Computed values

According to DFT-LDA, Ag1 Ge1 Mn1 Pt1 (space group F4̄3m, cubic) has a volume of the unit cell (16 atoms) of 237.5 Å³.
At the r2SCAN meta-GGA level, LiCaAs (space group Pnma) shows a cell volume of 245.6 Å³, a number of atoms in the cell of 12 and a volume per atom of 20.47 Å³.
According to LAK, pyrope (Mg₃Al₂Si₃O₁₂) has a unit cell volume (Z = 8) of 1509 Å³.
At the GGA-PBEsol level, YLu2NbO7 (space group Cmcm) shows a unit cell volume of 548.9 Å³ and a number of atoms in the cell of 44.
According to r2SCAN meta-GGA, Br1 Ca3 Cl2 Sb1 (space group P4/mmm, tetragonal) has a unit cell volume of 217.0 Å³ and a number of formula units Z of 1.
At the SevenNet-l3i5 (machine-learned potential) level, Lu2 O1 Y6 (space group Fm3̄m, cubic) shows a unit cell volume (36 atoms) of 1006 Å³ and a volume per atom of 27.95 Å³.
According to r2SCAN+rVV10, ferrous chloride (space group P31m, trigonal) has a volume of the unit cell (9 atoms) of 183.7 Å³.
According to r2SCAN meta-GGA, Cl2 Cs1 Tl1 (space group Fm3̄m, cubic) has a conventional cell volume of 512.6 Å³ and a number of formula units Z of 4.
According to PET-OMAD-S (machine-learned potential), zinc-blende lead telluride has a unit cell volume (Z = 4) of 372.6 Å³ and a volume per atom of 46.57 Å³.
According to PET-OMat-S+D3(BJ) (machine-learned potential), H6 Pd1 Rb2 (space group Fm3̄m, cubic) has a cell volume V (36 atoms) of 595.6 Å³ and a volume per atom of 16.54 Å³.
At the optB88-vdW level, Mg1 Te2 Zn1 (space group P4/mmm, tetragonal) shows a cell volume V of 101.8 Å³ and a number of formula units Z of 1.
According to PET-OMAD-S (machine-learned potential), As1 In6 P4 Sb1 (space group C222, orthorhombic) has a unit cell volume (Z = 2) of 654.0 Å³.